Calculated properties

At the r2SCAN+rVV10 level, K3LaY2Se6 (space group C2/m) shows a ΔE_hull of 6 meV atom⁻¹, a crystal binding energy relative to isolated atoms of 4.72 eV/atom and a mass density of 4.24 g/cm3.

At the r2SCAN level, Pb3SSe2SnTe (space group Pmm2) (under uniaxial strain of +2% in the [100] direction) (remark: doubtful: the cell may not be fully relaxed) shows a computed band gap E_g of 0.24 eV.

According to Meep, on r2SCAN, P6TaV2 (space group C2/m) has an extinction ratio of the wire grid at 365 nm of 56.6 dB and an optical transmission through the wire-grid polarizer (WGP) at 365 nm of 56 %.

At the r2SCAN level, Pd7AlGe2 (space group I4/mmm) shows a formation energy from the elements of -0.56 eV/atom.

At the r2SCAN level, InGa3As3Sb (space group R3m) shows a lattice parameter along the a axis of 4.158 Å, a c of 41.20 Å, a mass density of 5.415 g/cm3 and a mean nearest-neighbour distance of 2.519 Å.

At the r2SCAN level, La6FeIn2 (space group I4/mmm) shows a lightness in the CIE L*a*b* color space of 80, a CIE 1976 a* coordinate of -4, a b* value of 1 and a chroma in the CIE L*a*b* colour space of 4.

At the r2SCAN level, NdNi2As2 (space group P4/nmm) shows a Drude plasma frequency of 3.9 eV, an RMS Fermi speed of 0.55 ×10⁶ m/s, an Allen–Dynes logarithmically averaged phonon energy of 10 meV, a coupling-weighted RMS phonon energy of 14 meV, a λ⟨ω²⟩ of 91 meV² and an energy below which phonons contribute 50% of the EPC constant λ of 9.0 meV.

According to r2SCAN, Ge6Ho4Rh7 (space group Im-3m) has a single-crystal elastic constant C11 of 248 GPa, a single-crystal elastic constant C12 of 100 GPa and a single-crystal elastic constant C44 of 95.8 GPa.

According to r2SCAN+rVV10, Ba2Cs2S6U (space group C2/m) (evaluated at temperature T = 300 K) has a lattice thermal conductivity along the a axis within a single 100 nm grain of 1.1 W/m·K, a lattice thermal conductivity κ_L of an individual 100 nm crystallite along the b axis of 1.1 W/m·K and a c-axis κ_ph within one 100 nm crystallite of 0.79 W/m·K.

According to HSE06, Br5K2U (space group Pnma) has a computed minimum direct energy gap of 3.12 eV.

According to r2SCAN, Al3W (space group C2/m) has a ρλ along the worst axis of 382 ×10⁻¹⁶ Ω m².

According to vdW-DF-cx, InLa2Si2 (space group Immm) has an atomic volume of 24.5 Å³ per atom.

According to r2SCAN, Ir-193 Moessbauer spectrometry of Ba3Ge4Ir4 (space group I-43m) has an Ir isomer shift δ (vs. Ir metal) of -0.45 mm/s.

At the r2SCAN level, BaCaCuS3 (space group C2/m) shows a single-crystal elastic constant C11 of 54.2 GPa, a single-crystal elastic constant C12 of 31.6 GPa, a single-crystal elastic constant C13 of 28.5 GPa, a single-crystal elastic constant C22 of 91.0 GPa, a single-crystal elastic constant C23 of 20.3 GPa and a single-crystal elastic constant C33 of 66.4 GPa.

According to r2SCAN+rVV10, cubic TiIr3 (100)/orthorhombic vanadium monoboride (010) has a work per unit area to separate the interface into two free surfaces of 5.78 J/m², a shortest distance across the interface of 2.32 Å and a contact potential difference of 1.11 eV.

According to HSE06, GaPTe2Se2 (space group P1) has a Voigt–Reuss–Hill shear modulus of 11.50 GPa, a Young's modulus (Voigt–Reuss–Hill average) of 28.05 GPa, a Poisson's ratio (Voigt–Reuss–Hill average) of 0.220, a speed of sound (longitudinal, polycrystalline) of 2.635 km s⁻¹, a speed of sound (shear waves, polycrystal) of 1.579 km s⁻¹ and a Debye temperature derived from elastic moduli of 165.8 K.

According to r2SCAN, GeO8P2Zn (space group C2/m) has an E(VB) − E(VB−1) of 0.55 eV.

At the r2SCAN level, AgS8Sc5 (space group F-43m) shows a computed min. direct gap of 1.702 eV.

According to r2SCAN, Ga3Ge2O14Sr3Ta (space group P321) has a Froehlich coupling parameter of the electron polaron of 2.59, an electron polaron binding energy of 141 meV, an electron polaron effective mass of 0.78 m_e and a mean longitudinal optical phonon energy of 52 meV.

According to r2SCAN+rVV10, AsSr2 (space group I4/mmm) has a lattice vibrational free energy at 50 K of 18 meV atom⁻¹, a lattice vibrational free energy at 100 K of 10 meV atom⁻¹, a lattice vibrational free energy at 200 K of -19 meV atom⁻¹, a lattice vibrational free energy at 298 K of -60 meV atom⁻¹, a lattice vibrational free energy at 600 K of -230 meV atom⁻¹ and a lattice vibrational free energy at 1000 K of -517 meV atom⁻¹.

At the r2SCAN+rVV10 level, CeAs (space group Fm-3m) shows a mean Bader effective charge Q_B of Ce of 1.64 e and a mean Bader effective charge Q_B of As of -1.64 e.

According to r2SCAN, As2P3SY6 (space group C2/m) has a width of the energy range where the principal components of Re ε differ in sign of 0.00 eV and an average imaginary part of the interband relative permittivity (800–2500 nm) of 0.67.

At the r2SCAN level, double perovskite barium holmium niobate shows a highest O NQR frequency of 0.216 MHz.

At the r2SCAN level, BiIrO8Pb2 (space group Cmmm) shows a net magnetic moment μ of 0.00 Bohr magnetons per atom.

At the vdW-DF-cx level, gamma-gallium(II) selenide shows a mass density of 5.04 g/cm3 and a decomposition energy ΔE_d (compound minus competing phases) of -67 meV atom⁻¹. In the lab, GaSe (phase not stated) shows a density of 5.03 g/cm³ (298 K).

At the r2SCAN level, the (103) face of Lu2MoO6 (space group I-42m) (O-terminated, with O and Lu beneath, from the bulk band edges) shows a surface ionization potential of 7.51 eV.

According to r2SCAN, Pd6InTe2 (space group P-62m) has an electron occupation of the 4d subshell per palladium atom of 9.3, a normalized first moment of the occupied Pd 4d projected density of states about E_F of -2.97 eV, an electron occupation of the 5s subshell per indium atom of 1.2, a normalized first moment of the occupied In 5s projected density of states about E_F of -6.44 eV, an electron occupation of the 5p subshell per indium atom of 2.0 and a normalized first moment of the occupied In 5p projected density of states about E_F of -3.60 eV.

At the r2SCAN+rVV10 level, Cu6TaNbTe8 (space group P-4m2) (at 600 K) shows a frequency at 50% cumulative lattice thermal conductivity for 100 nm grains of 38 cm^-1 and a frequency at 90% cumulative lattice thermal conductivity for 100 nm grains of 68 cm^-1.

According to r2SCAN+U+rVV10, Cl6FeMnTl2 (space group C2/m) has a Curie temperature T_C of 132 K, a mean-field critical temperature of 191 K, a Weiss temperature θ_W of -220 K, a magnon bandwidth of 25 meV, a spin wave stiffness parameter D_sw of 685 meV Å² and an A_ex of 1.1 pJ/m.

According to r2SCAN shifted to the HSE06 gap, Tl2UTe2O8 (space group P-1) has a photon energy at which the direct absorption coefficient reaches 1 μm⁻¹ of 3.51 eV, a computed onset energy in excess of the band gap E_g of 0.23 eV, a photon energy at which the direct absorption coefficient reaches 10 μm⁻¹ of 3.85 eV, a 589 nm absorption coefficient due to k-conserving transitions of 0.00 per μm and an ideal solar cell efficiency η (thickness L = 0.5 μm, direct absorption) of 1.4 %.

According to r2SCAN+U+rVV10, I4Li2Mn (space group I-42m) has a ΔE_hull of 53 meV atom⁻¹, a mass density of 3.88 g/cm3 and a formation energy per atom including spin-orbit coupling of -1.075 eV/atom.

According to r2SCAN+rVV10, Fm-3m TiN(100) on R-3m TlBiTe2(10-14) has a shortest distance across the interface of 3.00 Å and an interface dipole Δ of -1.21 eV.